Compound; Symmetry; Case; Theory; Lattice thermal conductivity (a) [W/(m K)]; Lattice thermal conductivity (b) [W/(m K)]; Lattice thermal conductivity (c) [W/(m K)]
In5CuS8; C2; at 300 K; r2SCAN meta-GGA; 4.5; 5.7; 4.5
NbNaS2; P6_3/mmc; at 300 K; r2SCAN meta-GGA; 19; 19; 4.7